{"formula": "SrAgBiS3", "sg": "P21/m", "xc": "DFT-HSE06", "volume of the unit cell (12 atoms) [Å³]": 297.7}
{"formula": "CsRbK2I4", "sg": "P2/m", "xc": "SevenNet-l3i5 (machine-learned potential)", "volume of the unit cell (8 atoms) [Å³]": 410.5}
{"formula": "AlNbO4", "sg": "Pnc2", "xc": "DFT-PBEsol", "volume of the unit cell (12 atoms) [Å³]": 121.0, "volume per atom [Å³]": 10.09}
{"formula": "Sr2LaAgF8", "sg": "I4/mmm", "xc": "DFT-PBEsol", "volume of the unit cell (Z = 2) [Å³]": 379.7, "volume per atom [Å³]": 15.82}
{"formula": "HfZr3Ti2N6", "sg": "P-3m1", "xc": "DFT-PBEsol", "volume of the unit cell [Å³]": 130.9, "number of formula units Z": 1}
{"formula": "AlAsO4", "sg": "P2/c", "xc": "DFT-r2SCAN", "volume of the unit cell (12 atoms) [Å³]": 105.6}
{"formula": "LaInBr4", "sg": "I41/amd", "xc": "optB86b-vdW", "volume of the unit cell [Å³]": 799.4, "number of formula units Z": 4}
{"formula": "β-As4S4", "sg": "C2/c", "xc": "HSE06+D3", "volume of the unit cell [Å³]": 744.3, "number of formula units Z": 4, "volume per atom [Å³]": 23.26}
{"formula": "IrCu3Al3", "sg": "R3m", "xc": "DFT-PBEsol", "volume of the unit cell (hexagonal axes) [Å³]": 280.8, "number of atoms in the cell": 21}
{"formula": "Ti2TaW3", "sg": "Cmmm", "xc": "DFT-HSE06", "volume of the unit cell [Å³]": 193.8, "number of atoms in the cell": 12, "volume per atom [Å³]": 16.15}
{"formula": "FeMn2CSn", "sg": "P4/mmm", "xc": "DFT-PBE", "volume of the unit cell (5 atoms) [Å³]": 58.65}
{"formula": "CsCdBr3", "sg": "P63/mmc", "xc": "DFT-PBE", "volume of the unit cell [Å³]": 373.3, "number of formula units Z": 2, "volume per atom [Å³]": 37.33}